Computed values

r2SCAN meta-GGA predicts that Mg2Hf2Pt3 (R-3m, no. 166) has a R at λ = 450 nm of 40 %, a R at λ = 550 nm of 59 %, a R at λ = 633 nm of 61 % and a R at λ = 650 nm of 60 %.
r2SCAN+rVV10 predicts that a (101) slab of Na3PSe4 (P-421c, no. 114) has a surface energy per unit area of 0.4 J/m2.
r2SCAN meta-GGA gives Ba3Sr4O7 (Immm, no. 71) (-3.6% uniaxial deformation along [001], cell otherwise fixed) a lowest ω_opt(Γ) (< 0 if imaginary) of 56.88 cm^-1, a direction-averaged optical dielectric constant of 3.728 and an orientationally averaged refractive index in the long-wavelength limit of 1.931.
r2SCAN with HSE06 band edges predicts that the point defect As_{Ge} in Ge7Si9 (Pm, no. 6) (Wyckoff site 1b, x = 0.38, y = 0.5, z = 1.0, growth conditions minimizing the defect formation energy) (remark: further charges may be stable) has a midgap formation energy of 0.53 eV.
r2SCAN meta-GGA predicts that Ca4GaSn3 (Pmm2, no. 25) has a stiffness matrix element C11 of 88.9 GPa, a stiffness matrix element C12 of 20.3 GPa, a stiffness matrix element C13 of 24.1 GPa, a stiffness matrix element C22 of 77.3 GPa, a stiffness matrix element C23 of 20.1 GPa and a stiffness matrix element C33 of 84.9 GPa.
r2SCAN+SOC gives Ta3Nb3As3Sb2P (C2, no. 5) ((001) plane strained biaxially by -0.75%) a calculated VBM–CBM gap of 0.0 eV.
vdW-DF3-opt1 predicts that NbAu (Cmme, no. 67) has a calculated VBM–CBM gap of 0.0 eV.
r2SCAN meta-GGA gives LaPt2AlSi (P4/nmm, no. 129) an average volume per atom of 19 Å3/atom.
r2SCAN+rVV10 predicts that YCr2As3 (P63/mmc, no. 194) has a magnetization M of 0.0 μB per atom.
r2SCAN meta-GGA predicts that Dy3CuGeS7 (P63) (at 600 K) has a 100 × F_cubic/F_harmonic at classical thermal displacements of 24, a percent of heat-carrying phonon scattering due to four-phonon processes of 15 and a percentage contribution of tunneling to thermal conductivity of 23.
r2SCAN meta-GGA gives BaSrGaGe (Amm2, no. 38) a main component V_zz of the EFG tensor at Ba of 2.04 ×10²¹ V/m², an electric field gradient asymmetry η at the barium nucleus of 0.37, a magnitude of the Ba quadrupole coupling constant of 11.6 MHz, a frequency of the uppermost Ba NQR line of 5.95 MHz, a main component V_zz of the EFG tensor at Sr of -3.22 ×10²¹ V/m² and an electric field gradient asymmetry η at the strontium nucleus of 0.48.
r2SCAN meta-GGA gives LiHoSe2 (R-3m, no. 166) a vib. free energy (50 K) of 25 meV/atom, a vib. free energy (100 K) of 21 meV/atom, a vib. free energy (200 K) of -2 meV/atom, a vib. free energy (298 K) of -35 meV/atom, a vib. free energy (600 K) of -182 meV/atom and a vib. free energy (1000 K) of -436 meV/atom.
r2SCAN+rVV10 predicts that C10H13N5O4 (P21, no. 4) has an electron effective mass of 17.00 m_e.
rev-vdW-DF2 gives N2O (Pnma, no. 62) a magnetization M of 0.0 μB per atom.
r2SCAN+rVV10 gives C10H16Cu3N10Zn (P-1) a ⟨q_Bader⟩(Cu) of 0.80 e, a ⟨q_Bader⟩(Zn) of 1.36 e, a ⟨q_Bader⟩(C) of 0.59 e, a ⟨q_Bader⟩(N) of -1.35 e and a ⟨q_Bader⟩(H) of 0.24 e.
r2SCAN + SOC gives holes in BaAl2O(BO3)2 (R32) (remark: The holes are so heavy that they may hop rather than move in bands, which the calculation assumes) an absolute Seebeck coefficient S(T = 900 K) at doping level N = 1e+18 cm⁻³ of 873 uV/K, an absolute Seebeck coefficient S(T = 900 K) at doping level N = 1e+19 cm⁻³ of 675 uV/K, an absolute Seebeck coefficient S(T = 900 K) at doping level N = 1e+20 cm⁻³ of 476 uV/K and an absolute Seebeck coefficient S(T = 900 K) at doping level N = 1e+21 cm⁻³ of 278 uV/K.